First-principles data

## Cu2CdSnO4 (Imm2)
r²SCAN results
remark: not the ground state
net moment: 1.98 μB per formula unit

## monoclinic Lu2O3 (C2/m)
r²SCAN results
total magnetic moment: 0.00 μB/formula unit

## RhZr2Te6 (C2/m)
r²SCAN results
net moment: 0.00 μB/formula unit

## HgAl2Te2Cl4 (P21)
r2SCAN+D4 results
magnetic moment: 0.00 μB/formula unit

## Hf3C2O2 (R-3m)
r²SCAN results
total magnetic moment: 0.00 μB/formula unit

## NiAgSn2 (P-3m1)
r²SCAN results
net moment per formula unit: 0.00 μB

## ullmannite-type IrSbS
r2SCAN+D4 results
magnetic moment: 0.00 μB per formula unit

## RbBeB3O6 (R3)
r2SCAN+rVV10 results
total magnetic moment: 0.00 μB/formula unit